Simulation summary

Formula; Space group; Functional; Result
CrGe2Br6; C2/m; r2SCAN+U+rVV10; "N_V (300 K) 1.6e+20 cm⁻³; ΔE to next VB (same spin) 0.71 eV; energy offset to the valence-band maximum of the other spin channel 1.12 eV"
Ti3SIBr6; P3m1; r2SCAN+U+rVV10; "N_V (300 K) 2.8e+20 cm⁻³; ΔE to next VB (same spin) 0.05 eV; energy offset to the valence-band maximum of the other spin channel 1.02 eV"
C8H11FeO5; P2_1/m; r2SCAN+rVV10; "N_V (300 K) 4.2e+20 cm⁻³; ΔE to next VB (same spin) 0.27 eV"
Na4NiRhO6; C2; r2SCAN+U; "N_V (300 K) 4.6e+20 cm⁻³; ΔE to next VB (same spin) 0.10 eV; energy offset to the valence-band maximum of the other spin channel 0.22 eV"
K3Np2PuTe6; C2/m; r2SCAN+rVV10; "N_V (300 K) 6.4e+19 cm⁻³; ΔE to next VB (same spin) 0.01 eV; energy offset to the valence-band maximum of the other spin channel 0.85 eV"
Fr2NbCl6; Fm-3m; r2SCAN+rVV10; "N_V (300 K) 1.2e+21 cm⁻³; ΔE to next VB (same spin) 2.46 eV; energy offset to the valence-band maximum of the other spin channel 2.52 eV"
KGdTe2O8; Cmcm; DFT (r2SCAN); "N_V (300 K) 8e+19 cm⁻³; ΔE to next VB (same spin) 0.00 eV; energy offset to the valence-band maximum of the other spin channel 0.04 eV"
NaTlUBr6; P-31c; r2SCAN+U; "N_V (300 K) 3.6e+19 cm⁻³; ΔE to next VB (same spin) 0.00 eV; energy offset to the valence-band maximum of the other spin channel 0.37 eV"